First-principles data

BaSrTiO4 (I4mm, #107) by DFT (r2SCAN) → distance to the next valence band 0.02 eV
TmIr4B4 (P4_2/n, #86) by DFT (r2SCAN) → density 14.35 g/cm³, energy above competing phases -7 meV/atom, states at Fermi level 0.23 per eV per atom